With r2SCAN meta-GGA, we obtain for Y7GeS5 in Cmcm a ρλ along the worst axis of 39.5 ×10⁻¹⁶ Ω m².

Calculations on Ni2MnSbO6 in P1 with r2SCAN+U yield an elastic constant C24 of 12.6 GPa, an elastic constant C25 of -10.1 GPa, an elastic constant C26 of -5.0 GPa, an elastic constant C34 of 20.0 GPa, an elastic constant C35 of -11.0 GPa and an elastic constant C36 of 0.8 GPa.

With HSE06+SOC, we obtain for n-type carriers in CaGa2As2 in P63/mmc a highest power factor normalised by the relaxation time at room temperature of 21 ×10¹⁰ W/(m K² s), a highest power factor normalised by the relaxation time at 600 K of 58 ×10¹⁰ W/(m K² s) and a highest power factor normalised by the relaxation time at 900 K of 100 ×10¹⁰ W/(m K² s).

Calculations on Gd3ONTe2 in Pnma with r2SCAN meta-GGA (remark: without LO-TO splitting) yield a highest-frequency Γ mode without LO–TO splitting of 600 cm⁻¹.

With r2SCAN meta-GGA, we obtain for InSnSb in P63mc an average volume per atom of 30.0 Å3/atom.

With r2SCAN meta-GGA, we obtain for SrLa2 in P-3m1 a Drude plasma energy ħΩ_p of 1.77 eV, a root-mean-square Fermi velocity of 2.45 ×10⁵ m/s, a ρ0 × λ of 40.9 ×10⁻¹⁶ Ω m², an ωp,min of 1.68 eV, a max. plasma freq. of 1.95 eV and a resistivity–mean free path product along the best axis of 35.4 ×10⁻¹⁶ Ω m².

With r2SCAN meta-GGA, we obtain for CaMg4In5 in P4/mmm a formation energy of -0.21 eV per atom.

Calculations on La2PtAu3Ge4 in P-4m2 with r2SCAN meta-GGA yield a Fermi-level DOS projected onto La 5d orbitals (per eV per La atom) of 0.63, a Fermi-level DOS projected onto La 4f orbitals (per eV per La atom) of 0.11, a Fermi-level DOS projected onto Pt 5d orbitals (per eV per Pt atom) of 0.36, a Fermi-level DOS projected onto Au 5d orbitals (per eV per Au atom) of 0.12, a Fermi-level DOS projected onto Ge 4s orbitals (per eV per Ge atom) of 0.064 and a Fermi-level DOS projected onto Ge 4p orbitals (per eV per Ge atom) of 0.38.